Calculated properties

PET-MAD-S 1.6 (machine-learned potential) gives GeSiTaZr₂ (Pmc2₁) a K_0 of 131 GPa.
PET-OMat-S (machine-learned potential) predicts that AgMgY₂ (P4mm) has a K_0 of 45 GPa.
DFT (r2SCAN) predicts that Au₁₁Sr₃ (Immm) has a K_0 of 86 GPa.
DFT (PBEsol) gives O₅SiSr₃ (Pa3̄) a K_0 of 95 GPa.
DFT (r2SCAN) gives Y2AgGa (Fm-3m) a K_0 of 72 GPa.
r2SCAN+rVV10 predicts that Ba5P4 (Cmce) has a K_0 of 39 GPa.
DFT (r2SCAN) gives AuO₃Sr₂ (Immm) a K_0 of 97 GPa.
DFT (r2SCAN) gives LaO₃Y (C2) a K_0 of 130 GPa.
r2SCAN+rVV10 predicts that C₂₄H₃₂Br₂N₄O₆ (P1̄) has a K_0 of 13 GPa.
DFT (r2SCAN) predicts that CFKO₃Rb₂ (C2) has a K_0 of 30 GPa.
DFT (r2SCAN) gives C₅La₄Ni₃ (C2/m) a K_0 of 93 GPa.
DFT (PBEsol) predicts that LiSc2NbO6 (R3) has a K_0 of 111 GPa.